Simulation summary

LiYH₄ [Pban] / G0W0 from r²SCAN / calculated minimum direct gap minus fundamental gap from G0W0, excluding exciton binding: 0.40 eV